First-principles data

formula & symmetry & functional & result \\
\hline
orthorhombic aluminium vanadate & #20 & r2SCAN meta-GGA & n_a 1.566; refractive index for polarisation parallel to the b-axis 1.566; refractive index for polarisation parallel to the c-axis 1.566 \\
orthorhombic BaCu3InS4 & #40 & r2SCAN meta-GGA & n_a 2.689; refractive index for polarisation parallel to the b-axis 2.666; refractive index for polarisation parallel to the c-axis 2.666 \\
LaY7O12 & I212121 & r2SCAN meta-GGA & n_a 1.949; refractive index for polarisation parallel to the b-axis 1.944; refractive index for polarisation parallel to the c-axis 1.950 \\
tetragonal Cd3BeS4 & #121 & r2SCAN meta-GGA & refractive index n_⊥ for polarisation normal to c 2.337; refractive index for polarisation parallel to the c-axis 2.317 \\
Mg2CdZnSe4 & I-42m & r2SCAN meta-GGA & refractive index n_⊥ for polarisation normal to c 2.295; refractive index for polarisation parallel to the c-axis 2.259 \\
Y3Ge6N11 & P4bm & r2SCAN meta-GGA & refractive index n_⊥ for polarisation normal to c 2.315; refractive index for polarisation parallel to the c-axis 2.307 \\
CuAlCl4 & P-42c & r2SCAN meta-GGA & refractive index n_⊥ for polarisation normal to c 1.693; refractive index for polarisation parallel to the c-axis 1.732 \\
orthorhombic CsNbB2O6 & #31 & r2SCAN meta-GGA & n_a 1.803; refractive index for polarisation parallel to the b-axis 1.758; refractive index for polarisation parallel to the c-axis 1.833 \\
orthorhombic K2ZnSi2O6 & #20 & r2SCAN meta-GGA & n_a 1.587; refractive index for polarisation parallel to the b-axis 1.604; refractive index for polarisation parallel to the c-axis 1.603 \\
hexagonal Sr4OI6 & #186 & r2SCAN meta-GGA & refractive index n_⊥ for polarisation normal to c 1.979; refractive index for polarisation parallel to the c-axis 1.980 \\
orthorhombic CuCNH2S2 & #19 & r2SCAN meta-GGA & n_a 2.541; refractive index for polarisation parallel to the b-axis 2.038; refractive index for polarisation parallel to the c-axis 2.311 \\
orthorhombic BaZnTe2O7 & #40 & r2SCAN meta-GGA & n_a 2.011; refractive index for polarisation parallel to the b-axis 1.871; refractive index for polarisation parallel to the c-axis 2.093 \\